Calculated properties

- HfMoSn<sub>2</sub>Se<sub>8</sub> (C2/m): mBEEF magnetic moment per atom 0.2 μ_B/atom
- NiInTeO<sub>6</sub> (P4<sub>2</sub>nm): r2SCAN+U magnetic moment per atom 0.0 μ_B/atom
- Ni(NH<sub>3</sub>)<sub>2</sub>C<sub>2</sub>O<sub>4</sub> (C2/m): r2SCAN+rVV10 magnetic moment per atom 0.0 μ_B/atom
- Rb<sub>3</sub>Ca<sub>2</sub>F<sub>7</sub> (I4/mmm): r2SCAN+rVV10 magnetic moment per atom 0.0 μ_B/atom
- ordered Au<sub>3</sub>Sn<sub>3.5</sub>Si<sub>1.5</sub>P<sub>6</sub> (Cmm2): r2SCAN+rVV10 magnetic moment per atom 0.0 μ_B/atom
- Mn2Rh2Co2AlGa (P-4m2), 2 + 2 superlattice: PBEsol magnetic moment per atom 1.0 μ_B/atom
- GaAl3O6 (P-1): HSE06 magnetic moment per atom 0.0 μ_B/atom
- WI<sub>2</sub>Cl<sub>2</sub> (Cmmm): r2SCAN+U+rVV10 magnetic moment per atom 0.4 μ_B/atom
- CaCuO<sub>2</sub> (Cmmm): r²SCAN magnetic moment per atom 0.0 μ_B/atom
- VZn2 (Cmcm): r²SCAN magnetic moment per atom 0.0 μ_B/atom
- Na3YBr6 (P21/c): r²SCAN magnetic moment per atom 0.0 μ_B/atom
- Bi (R-3c): PBEsol magnetic moment per atom 0.0 μ_B/atom
- VMnRuIr (F-43m): r²SCAN magnetic moment per atom 0.0 μ_B/atom
- Mg<sub>2</sub>PN<sub>3</sub> (Cmc2<sub>1</sub>): r²SCAN magnetic moment per atom 0.0 μ_B/atom
- GeIrF<sub>8</sub> (P-1): r2SCAN+rVV10 magnetic moment per atom 0.0 μ_B/atom
- YCoPdGe<sub>2</sub> (I-4m2): r²SCAN magnetic moment per atom 0.0 μ_B/atom
- MgPt2Ge (Cmcm): r²SCAN magnetic moment per atom 0.0 μ_B/atom
- Hf<sub>3</sub>Zr<sub>3</sub>MnSn<sub>2</sub> (P-62m): r²SCAN magnetic moment per atom 0.0 μ_B/atom
- Ba2CuMoO6 (C2): r2SCAN+U magnetic moment per atom 0.0 μ_B/atom
- CuAgCoBr4 (I-4), +3% uniaxial strain along [110]: PBEsol+SOC magnetic moment per atom 0.4 μ_B/atom
- CsLiMg3Co8Si16O40F8 (C2): r2SCAN+U+rVV10 (remark: the magnetic order is undecided) magnetic moment per atom 0.3 μ_B/atom
- SrCoF<sub>6</sub> (R-3m): WC magnetic moment per atom 0.1 μ_B/atom
- LiNiRhF6 (P42nm): r2SCAN+U magnetic moment per atom 0.0 μ_B/atom
- Ba<sub>3</sub>AcMn<sub>2</sub>O<sub>8</sub> (Amm2): r2SCAN+U magnetic moment per atom 0.5 μ_B/atom
- La<sub>3</sub>Cu<sub>2</sub>In<sub>3</sub> (C2/m): r2SCAN+rVV10 magnetic moment per atom 0.0 μ_B/atom
- Ti<sub>2</sub>AuAg<sub>3</sub> (P4mm): r2SCAN+rVV10 magnetic moment per atom 0.2 μ_B/atom
- tetragonal Pd₂USi₂ (I4/mmm, #139): HISS magnetic moment per atom 0.0 μ_B/atom
- Rb<sub>2</sub>TlUTe<sub>4</sub> (P2/m): r2SCAN+rVV10 magnetic moment per atom 0.0 μ_B/atom
- Y<sub>6</sub>NiRu<sub>5</sub> (Immm): r²SCAN magnetic moment per atom 0.0 μ_B/atom
- U<sub>3</sub>CrSb<sub>5</sub> (P6<sub>3</sub>/mcm): r²SCAN magnetic moment per atom 1.2 μ_B/atom
- NiTa<sub>2</sub>O<sub>6</sub> (C2/m): PBEsol+U magnetic moment per atom 0.2 μ_B/atom
- HfFeRhIn (F-43m): r²SCAN magnetic moment per atom 0.0 μ_B/atom